NiScGe (space group Pnma, orthorhombic) by PBE -> volume of the unit cell (Z = 4) 187.9 Å³, volume per atom 15.66 Å³